Calculated properties

r2SCAN meta-GGA run on Si0.94Ti0.06O1.66N0.23 glass (remark: a learned potential made the glass) finished: ΔEf = -2.648 eV per atom
r2SCAN meta-GGA run on Ni3Cu2Al2 [C2/m] finished: average volume per atom = 11.6 Å^3/atom